[hybrid DFT (HSE06)] NaSr3IrO6 [R-3c]: computed direct band gap = 1.41 eV
[hybrid DFT (HSE06)] BaSI [C2/m]: computed direct band gap = 2.66 eV
[hybrid DFT (HSE06)] C₄H₁₀N₈O₈ [P2₁/c]: computed direct band gap = 4.75 eV, computed Eg (with SOC) = 4.75 eV
[GW (G₀W₀@HSE06)] CaTi₂O₄ [Cmcm]: computed direct band gap = 2.50 eV, computed Eg (with SOC) = 2.50 eV, quasiparticle residue at the top of the valence band = 0.75, renormalisation factor Z at the conduction-band minimum = 0.77